Computed values

Calculations on Sn4S6SeTe (space group P3m1, no. 156) with optB88-vdW (remark: doubtful) yield a density of states within about 0.4 eV of the Fermi energy of 0.140 states/eV per atom.

Calculations on Se replacing O (next to 2 Ca and 3 Ti) in calcium titanium oxide (CaTi2O4) (space group Cmcm, no. 63) (substitution level 1/24) with SOGGA yield a density of states within about 0.4 eV of the Fermi energy of 0.438 states/eV per atom.

Calculations on the Nb-V-Mo compound NbVMo4 (space group P21/m, no. 11) ((001) biaxial strain, ε = -1.2%) with r2SCAN yield a density of states within about 0.4 eV of the Fermi energy of 0.529 states/eV per atom, an energy relative to the unstrained structure of 4.980 meV per atom and a direction-averaged in-plane stress σ_ip (positive for tension) of -4.371 GPa.

With HSE06, we obtain for Ga replacing Al (next to 3 Co) in Co-Cu-Al compound CoCuAl3 (space group R3m, no. 160) (substitution level 1/21) a density of states within about 0.4 eV of the Fermi energy of 0.300 states/eV per atom, an electron spin polarization in an energy window around E_F of -18.21 %, a net spin magnetization integrated over the cell of 13.13 μB and a highest spin moment of any atom of 1.883 μB.

With r2SCAN, we obtain for tin bismuth arsenide (Sn4BiAs2) (space group P1, no. 1) a density of states within about 0.4 eV of the Fermi energy of 0.253 states/eV per atom.

Calculations on PdSn4 (space group C2/m) with PBEsol yield a density of states within about 0.4 eV of the Fermi energy of 0.456 states/eV per atom.

With rev-vdW-DF2, we obtain for a neutral Zr-on-Pt antisite (site 2 of 4) in zirconium titanium platinum silicide (ZrTi3Pt4Si4) (space group Pm, no. 6) (24 atoms per supercell) a density of states within about 0.4 eV of the Fermi energy of 0.539 states/eV per atom.

With BEEF-vdW, we obtain for Ag replacing Cu in Ti-Ta-Ru-Cu compound Ti2Ta2Ru3Cu (space group R3m, no. 160) (substitution level 1/4) a density of states within about 0.4 eV of the Fermi energy of 0.806 states/eV per atom.